Simulation summary

When Al₂AuNb (space group P4/mmm, tetragonal) (+2% biaxial strain in (100), no Poisson relaxation) is calculated with PBEsol+DMFT, the Sommerfeld constant is 3.728 mJ/(mol K²).
When fcc copper is calculated with r2SCAN meta-GGA, the electron-phonon coupling strength is 0.13, the superconducting critical temperature T_c is 0.00 K, the superconducting critical temperature T_c (anisotropic calculation) is 0.00 K, the γ (with electron-phonon mass enhancement) is 0.76 mJ/(K² mol of formula units), the N_↑(E_F) + N_↓(E_F) is 0.29 per eV per atom and the plasma energy ħω_p is 9.3 eV. Experiment gives it an electron–phonon coupling constant of 0.13 (tunnelling), a Sommerfeld coefficient of 0.695 mJ/(mol K²) (critically evaluated literature value) and a plasma energy of 8.88 eV (Drude fit to measured dielectric function).